Simulation summary

Au2SbI in P-3; r2SCAN+rVV10; unit cell volume 2020 Å³; number of formula units Z 18
InGa4As4P in Imm2; DFT (PBEsol); unit cell volume 463.0 Å³; number of formula units Z 2
PbCuAsS3 in Pmn2_1; DFT (PBEsol); unit cell volume (24 atoms) 525.4 Å³; volume per atom 21.89 Å³
BaMoS4 in I4_1/a; PET-MAD-S 1.6+D3(BJ) (machine-learned potential); unit cell volume (Z = 4) 665.7 Å³; volume per atom 27.74 Å³